## tetragonal K2MgS4Sn in I-4, No. 82, (301) facet
r2SCAN meta-GGA results
remark: perhaps lowered by a distortion
E_surf: 0.45 J m⁻²

## bilayer with BN on top of SnS
r2SCAN+rVV10 with HSE06 band edges results
remark: this method failed a lab check: barrier for holes
valence band offset of the bottom layer with respect to the top layer: 1.72 eV

## β-MoB2 in R-3m
r2SCAN meta-GGA results
Mo 4d PDOS per atom integrated over occupied states: 5.1
centroid of the occupied Mo 4d PDOS (EF = 0): -3.85 eV
B 2p PDOS per atom integrated over occupied states: 2.4
centroid of the occupied B 2p PDOS (EF = 0): -5.58 eV

## tetragonal AuSn4 in I4_1/a, No. 88
r2SCAN meta-GGA results
interband contribution to ε2 at 3 eV: 12
interband contribution to ε2 at 5 eV: 3.1

## hexagonal AsCa in P-62m, No. 189
r2SCAN+rVV10 results
shear elastic modulus: 33.3 GPa
Young's modulus: 82.2 GPa
Poisson ratio: 0.24
crystallographic density Dx: 3.67 g/cc
modulus of hydrostatic compression: 51.8 GPa
AU: 0.08

## monoclinic BrCl2I2Rb6 in C2/m, No. 12
r2SCAN+rVV10 results
net magnetization: 0.09 μB/atom

## orthorhombic InS3Y in Ama2, No. 40
r2SCAN+rVV10 results
remark: without LO-TO splitting
highest phonon wavenumber at q = 0 (without LO–TO splitting): 357 1/cm

## Rb3PuV2O8 in P-3m1
r2SCAN+U results
net magnetization: 0.36 μB/atom

## orthorhombic GeO4Sn in Cmmm, No. 65, (110) facet, terminated by O over Sn, from the bulk band edges
r2SCAN meta-GGA results
VBM depth below vacuum: 8.48 eV

## triclinic N3Sr2W in P-1, No. 2, at 300 K
r2SCAN meta-GGA results
a-axis lattice thermal conductivity of a single 100 nm grain: 2.0 W/(m K)
b-axis κph within one 100 nm crystallite: 2.4 W/(m K)
lattice thermal conductivity along the c axis within a single 100 nm grain: 2.6 W/(m K)

## monoclinic CoBr2·6H2O in C2/m, No. 12
r2SCAN+U+rVV10 results
distance to the convex hull: 0.0 meV per atom
crystallographic density Dx: 2.57 g/cc
expt.: density = 2460 kg/m³ (298 K)

## tetragonal InRu3Zr2 in P4/mmm, No. 123
r2SCAN meta-GGA results
stiffness coefficient c11: 336 GPa
stiffness coefficient c12: 120 GPa
stiffness coefficient c13: 116 GPa
stiffness coefficient c33: 318 GPa
stiffness coefficient c44: 71.9 GPa
stiffness coefficient c66: 90.6 GPa

## triclinic Al2Ge4La2Sr in P-1, No. 2, P-1 order
r2SCAN meta-GGA results
average volume per atom: 23.5 Å³ per atom

## monoclinic CH4NaO7P2Sm in P2_1/c, No. 14
r2SCAN+rVV10 results
density of states effective mass for electrons: 0.61 m_0
electron effective density of states (Nc) at room temperature: 1.2e+19 per cm³
CB1–CB2 separation: 0.22 eV
mh*: 8.6 m_0
valence band DOS mass: 9.3 m_0
NV (300 K): 7.1e+20 per cm³

## rhombohedral Mn3Na4PaSe8 in R-3m, No. 166
r2SCAN meta-GGA results
DOS at EF with SOC: 0.21 per eV per atom

## monoclinic HfS3Te3Zr2 in Cm, No. 8, at 6 GPa
r2SCAN+D3(BJ) results
unit cell dimension a: 19.13 Å
lattice parameter b: 3.653 Å
length of lattice vector c: 6.067 Å
crystallographic density Dx: 6.594 g/cc
mean nearest-neighbour distance: 2.608 Å
minimum first-shell distance around Hf: 2.453 Å

## hexagonal InPtTi in P-62m, No. 189
r2SCAN meta-GGA results
magnitude of ms(Ti) with SOC: 0.56 Bohr magnetons

## rhombohedral Ag3Bi3Se8Sn in R-3m, No. 166
HSE06 with spin–orbit coupling results
intrinsic conductivity per unit relaxation time (σ/τ) at room temperature: 0.00051 ×10¹⁸ per Ω m s
intrinsic conductivity per unit relaxation time (σ/τ) at T = 600 K: 0.12 ×10¹⁸ per Ω m s
intrinsic conductivity per unit relaxation time (σ/τ) at T = 900 K: 0.96 ×10¹⁸ per Ω m s

## hexagonal Bi2CaIn2 in P6_3/mmc, No. 194, substitutional Ta impurity at the Ca site, 1 in 6
mBEEF results
remark: doubtful: it includes the strain energy of another functional's geometry
substitution energy E_sub: 5.04 eV

## orthorhombic GeSiTi in Cmcm, No. 63
r2SCAN meta-GGA results
plasma frequency: 3.0 eV
root-mean-square Fermi velocity: 0.48 ×10⁶ m/s
density of states at the Fermi level for both spins: 0.24 per eV per atom
EPC constant λ: 0.18
transport EPC parameter: 0.18
phonon energy at 50% of the integrated transport EPC strength λtr: 34 meV

## triclinic FeNa4O4 in P-1, No. 2, (112) facet, terminated by O (out of NaO) over Na, Na (out of NaO) and NaFe
r2SCAN+U results
depth of empty surface states below the conduction band minimum: 0.14 eV
isotropic surface stress f (tensile positive): 0.6 N/m

## orthorhombic CoMg4Y in Pmma, No. 51
r2SCAN meta-GGA results
remark: metallic, and in good metals electrons carry most of the heat
Pugh ratio (K/G): 1.67
longitudinal sound velocity vL: 5.33 km s⁻¹
shear-wave speed cs: 3.07 km s⁻¹
average sound velocity: 3.41 km s⁻¹
TD: 364 K
minimum lattice thermal conductivity: 0.82 W/(m K)

## monoclinic GeLa2Pt5 in Cm, No. 8
r2SCAN meta-GGA results
average Bader volume per La atom: 20.4 Å^3
average Bader volume per Pt atom: 22.6 Å^3
average Bader volume per Ge atom: 15.8 Å^3

## cubic Al7Ni16Sc6 in Fm-3m, No. 225
r2SCAN meta-GGA results
electric field gradient Vzz at Sc: 2.76 ×10²¹ V/m²
EFG asymmetry (Sc): 0.00
absolute value of the nuclear quadrupole coupling constant of scandium: 14.7 MHz
frequency of the uppermost Sc NQR line: 3.14 MHz